Computed values

1. FeGe2 in I4/mcm: LAK cell volume V 184.9 Å³, number of atoms in the cell 12